Computed values

1. In2Rb6NHS5 [P1]: r2SCAN+rVV10 net moment 0.00 μB per atom
2. RuLa2Ba4SbO12 [C2/m], neutral vacancy on the oxygen sublattice (V_O), site 4i at 0.09 0 0.87, O-rich: r²SCAN unrelaxed formation energy 4.84 eV